- Dy2Ti3O9 (Pnma): r²SCAN electronic dielectric constant 5.28, frequency of the lowest-lying optical mode 33 cm⁻¹, max. Gamma-point phonon frequency (incl. LO/TO splitting) 1019 cm⁻¹, largest principal Born effective charge of Ti 6.41 e, highest principal index of refraction 2.31